Ta4N5 in No. 87; r²SCAN; superconducting gap 2.1 meV; gap spread 77 %; London penetration depth 58 nm; coherence length 35 nm; Sommerfeld coefficient with phonon enhancement 8.5 mJ/(K² mol of formula units); states of both spins at Fermi level 0.16 per eV per atom
Ti2ScN3 in No. 71; r²SCAN; superconducting gap 0.66 meV; gap spread 54 %; London penetration depth 40 nm; coherence length 130 nm; Sommerfeld coefficient with phonon enhancement 7.4 mJ/(K² mol of formula units); states of both spins at Fermi level 0.34 per eV per atom
NiWP in No. 189; PBEsol + spin-orbit coupling; superconducting gap 1.1 meV; gap spread 14 %; London penetration depth 100 nm; coherence length 19 nm; Sommerfeld coefficient with phonon enhancement 12 mJ/(K² mol of formula units); states of both spins at Fermi level 0.98 per eV per atom
ZnPt2PdSc4 in No. 166; r²SCAN; superconducting gap 0.14 meV; gap spread 77 %; London penetration depth 51 nm; coherence length 500 nm; Sommerfeld coefficient with phonon enhancement 17 mJ/(K² mol of formula units); states of both spins at Fermi level 0.59 per eV per atom